| compound | space group | case | theory | remark | result | experiment |
|---|---|---|---|---|---|---|
| NaMn4O5 | Cm, monoclinic | - | r²SCAN+U | - | magnetic moment 0.00 μB/atom | - |
| Ni4Be2H | P4/mmm, tetragonal | - | r2SCAN | - | phonon-limited resistivity at 300 K along the best direction in r2SCAN 6.05 μΩ cm; ratio of the highest to the lowest resistivity by direction in r2SCAN 1.5; phonon-limited resistivity at 77 K by Ziman's formula in r2SCAN 0.62 μΩ cm; rise of the phonon-limited resistivity with temperature at 300 K in r2SCAN 0.466 % per K; Drude lifetime of the electrons at 300 K in r2SCAN 29.9 fs; plasma energy in r2SCAN 4.90 eV | - |
| CeNi4Al | Cmmm, orthorhombic | - | r2SCAN | - | magnetic moment 0.06 μB/atom | - |
| WS2 | - | atomically thin sheet, uniaxial ε = +3% along the shortest lattice translation | LDA | - | density of states within about 0.2 eV of the Fermi level 0.313 states/eV per atom | - |
| TmCuO3 | R3c | double counting: following, kelvin: 600 | PBEsol+DMFT at 600 K | 4f levels left out | magnetic ions' share of the states at the poorer edge of the gap by DMFT, taken as 0 if there is no gap or a wide band sets it 0.0 % | - |
| Ag2MoO4 | Fd-3m | - | PBE | - | density 5.95 g/cm³; energy above competing phases 6 meV/atom; cohesive energy 4.58 eV/atom | density 6.18 g/cm³ |
| GdAuZn2 | Fm-3m, cubic | - | r2SCAN | - | volume 18.1 Å³/atom | - |
| K2BaTi2N4 | I41/acd, tetragonal | - | PBEsol | - | magnetic moment 0.00 μB/atom | - |
| zinc-blende AlP | - | P = 4 GPa | PBEsol | - | bulk modulus 103 GPa | AlP (F-43m) at ambient pressure: bulk modulus 95 GPa |
| RbAg2As | P4/nmm, tetragonal | - | r²SCAN+rVV10 | - | volume 28.4 Å³/atom | - |
| NaCuTe | P63/mmc, hexagonal | (10-11) slab | r²SCAN+rVV10 | - | surface ionization energy 3.61 eV | - |
| HgB2S4 | R-3, rhombohedral | - | the RPA on the volume (on PBEsol's orbitals) | - | volume by the RPA 24.41 Å³ per atom | - |